DFT results

Within r2SCAN, CaYCuTeS<sub>2</sub> in Cmcm is found to have a c<sub>v</sub> at 298 K of 0.367 J/g·K.

crystalline Ta on amorphous ZrO2 with 2 O/nm² between them was studied in r2SCAN (remark: a learned potential made the glass; this method failed its lab check), where its effective workfunction Φ<sub>eff</sub> equals 3.697 eV.

Within r²SCAN+rVV10, MgSn3Si2Te8 in R-3m is found to have a theoretical density of 5.40 g/cm^3, a formation energy with respect to competing phases of 150 meV/atom, a cohesive energy of 3.14 eV/atom and an electronic density of states at the Fermi level N(E<sub>F</sub>) of 0.22 per eV per atom.

NiZnGe in I4/mmm was studied in r2SCAN, where its 3d-projected electron count per Ni site in the occupied bands equals 9.0, its centre of gravity of the occupied Ni 3d states with respect to the Fermi energy equals -2.27 eV, its 3d-projected electron count per Zn site in the occupied bands equals 10, its centre of gravity of the occupied Zn 3d states with respect to the Fermi energy equals -7.43 eV, its 4s-projected electron count per Ge site in the occupied bands equals 1.5 and its centre of gravity of the occupied Ge 4s states with respect to the Fermi energy equals -8.91 eV.